DFT results

Within r2SCAN+rVV10, C10H13BrO4S (P-1) is found to have a conduction-band effective mass at 21° to the b direction of 6.0 m_0, an electron effective mass me* at 14° to [1−11] of 9.1 m_0 and an effective electron mass at 25° to the a* axis of 17 m_0.
CaPdSn intermetallic (Pnma) was studied in r2SCAN meta-GGA, where its ε″ (interband, 0.5 eV) equals 56, its ε″ (interband, 0.75 eV) equals 43, its ε″ (interband, 1 eV) equals 30, its ε″ (interband, 1.25 eV) equals 23, its ε″ (interband, 1.5 eV) equals 17 and its ε″ (interband, 2 eV) equals 11.
YPt4GaAl2 (R-3m) was studied in r2SCAN meta-GGA, where its CIE L* equals 85, its CIELAB a* (+ red, − green) equals -3, its CIE 1976 b* coordinate equals 9 and its C*ab equals 10.
Within r2SCAN meta-GGA, NbCo2B4 (Immm) is found to have a cell volume per atom of 8.4 A^3/atom.